According to r²SCAN+rVV10, TaN (10−11) (ε-TaN type) with a K (110) overlayer has an interfacial work of separation of 1.02 J/m², a work of adhesion W_ad (at most 2γ_metal) of 0.26 J/m², a wetting angle θ of 0 degrees and an interfacial separation of 2.15 Å.

According to r²SCAN+rVV10, a stack of two VRuTe4 monolayers (remark: this method failed a lab check: work of separation) has a work of adhesion of 0.377 J/m².

According to r²SCAN+rVV10, the orthorhombic BaTiO3 (100)/hexagonal MoS2 (0001) interface has an interfacial work of separation of 0.640 J/m² and a d_min (film–substrate) of 3.42 Å.

At the r²SCAN+rVV10 level, Pa-3 MgTe2(110) on F-43m ZnSe(110) shows an interfacial work of separation of 0.464 J/m², a d_min (film–substrate) of 2.63 Å and an interfacial dipole shift of -0.280 eV.

At the r²SCAN+rVV10 level, Pb(001) on Ti-ended Ti2GaC(0001) (211 MAX structure) shows an interfacial work of separation of 2.57 J/m², a work of adhesion W_ad (at most 2γ_metal) of 0.93 J/m², a wetting angle θ of 0 degrees and an interfacial separation of 2.38 Å.

According to r²SCAN+rVV10, the cubic Ta3Al2C (110)/cubic BN (110) interface (remark: this method failed a lab check: work of separation) has an interfacial work of separation of 2.05 J/m².

At the r²SCAN+rVV10 level, the rhombohedral CrCl3 (0001)/cubic Na2O (111) interface shows an interfacial work of separation of 0.35 J/m², a d_min (film–substrate) of 2.80 Å and an interfacial dipole shift of 1.99 eV.

According to r²SCAN+rVV10, the orthorhombic Pt3Ge2 (100)/cubic BeSe (110) interface, lattice match 3 (remark: this method failed a lab check: work of separation) has an interfacial work of separation of 1.32 J/m².

At the r²SCAN+rVV10 level, P-3m1 HfTe2(0001) on Fm-3m TiN(100) shows an interfacial work of separation of 0.730 J/m², a d_min (film–substrate) of 3.05 Å and a work function difference (HfTe2 minus TiN) of 1.96 eV.

At the r²SCAN+rVV10 level, the cubic PbSe (110)/rhombohedral GeTe (11-20) interface shows an interfacial work of separation of 0.94 J/m² and a d_min (film–substrate) of 2.63 Å.

According to r²SCAN+rVV10, the tetragonal CaWO4 (001)/orthorhombic AlGaN2 (100) [wurtzite (11-20)] interface has an interfacial work of separation of 2.29 J/m², a d_min (film–substrate) of 1.79 Å and an interfacial dipole shift of 0.389 eV.

At the r²SCAN+rVV10 level, wurtzite-type BeO (10−10) with a Pt (111) overlayer (remark: this method failed a lab check: a work of adhesion's change between two substrates) shows an interfacial work of separation of 0.87 J/m², a work of adhesion W_ad (at most 2γ_metal) of 0.87 J/m² and a wetting angle θ of 126 degrees.

According to r²SCAN+rVV10, the orthorhombic KO (110)/cubic NaCl (100) interface has an interfacial work of separation of 0.331 J/m², a d_min (film–substrate) of 2.29 Å and an interfacial dipole shift of -1.21 eV.

At the r²SCAN+rVV10 level, the cubic ZnTe (110)/hexagonal Al5C3N (0001) interface shows an interfacial work of separation of 0.26 J/m², a d_min (film–substrate) of 2.16 Å and an interfacial dipole shift of 0.66 eV.

According to r²SCAN+rVV10, the cubic K (110)/cubic CdF2 (111) interface, lattice match 3 (remark: this method failed a lab check: work of separation) has an interfacial work of separation of 1.19 J/m².

According to r²SCAN+rVV10, the trigonal MgCl2 (0001)/hexagonal MoS2 (0001) interface has an interfacial work of separation of 0.22 J/m², a d_min (film–substrate) of 3.53 Å and an interfacial dipole shift of -0.05 eV.

At the r²SCAN+rVV10 level, the tetragonal AlGaAs2 (001) [zincblende (100)]/tetragonal BiOBr (001) interface shows an interfacial work of separation of 0.36 J/m² and a d_min (film–substrate) of 3.13 Å.

According to r²SCAN+rVV10, the cubic Th (100)/orthorhombic SiS2 (010) interface (remark: this method failed a lab check: work of separation) has an interfacial work of separation of 1.86 J/m².

At the r²SCAN+rVV10 level, the hexagonal GaS (0001)/tetragonal CuGaS2 (101) interface shows an interfacial work of separation of 0.193 J/m², a d_min (film–substrate) of 2.31 Å and an interfacial dipole shift of -0.724 eV.

At the r²SCAN+rVV10 level, the tetragonal TaNi2 (110)/hexagonal WSe2 (0001) interface (remark: this method failed a lab check: work of separation) shows an interfacial work of separation of 0.969 J/m².

According to r²SCAN+rVV10, I213 Hg3S2Cl2(100) on P63/mmc BN(0001) has an interfacial work of separation of 0.30 J/m², a d_min (film–substrate) of 3.29 Å and an interfacial dipole shift of 0.42 eV.

At the r²SCAN+rVV10 level, the hexagonal Ti3Al (0001)/hexagonal TaS2 (0001) interface shows an interfacial work of separation of 3.02 J/m², a d_min (film–substrate) of 2.31 Å and a work function difference (Ti3Al minus TaS2) of -1.77 eV.

According to r²SCAN+rVV10, the orthorhombic Sb2Se3 (100)/cubic PbS (100) interface has an interfacial work of separation of 0.29 J/m², a d_min (film–substrate) of 3.25 Å and an interfacial dipole shift of 0.03 eV.

At the r²SCAN+rVV10 level, the InSe (0001) (P6_3/mmc)/monoclinic Y2SiO5 (10-1) interface shows an interfacial work of separation of 0.29 J/m², a d_min (film–substrate) of 3.02 Å and an interfacial dipole shift of -0.48 eV.